1. AgZn2AlTe4 (I-42m): HSEsol net magnetic moment 0.00 μB per formula unit
2. rhombohedral Ni2CoFe2 (R-3m): DFT (r2SCAN) (remark: another spin order may be lower) total spin moment 8.69 μB per formula unit
3. monoclinic PtK2F4 (C2/m): r²SCAN+rVV10 magnetic moment per formula unit 0.00 μB
4. tetragonal CdMg2Sb6 (I4122): r²SCAN+rVV10 total magnetic moment 0.00 μB per formula unit